First-principles data

We ran r²SCAN on the (001) surface of CsCaPO4 (space group P21/m) and found that its surface energy is 0.19 J/m2.

When SrPt₂O₆ (space group P3̄1m, trigonal) is calculated with HSE, the sizes of the largest moments within atomic spheres (Pt) is 0.32 μB and the sizes of the largest moments within atomic spheres (O) is 0.18 μB.

We ran r²SCAN on La2Cu4AsP3 (space group P-4m2) and found that its reflectance (450 nm) is 52 %, its reflectance (550 nm) is 48 %, its reflectance (633 nm) is 47 % and its reflectance (650 nm) is 46 %.

We ran r²SCAN+rVV10 on amorphous Al59Si22La19 oxide (remark: a learned potential made the glass) and found that its density is 3.65 g/cm³.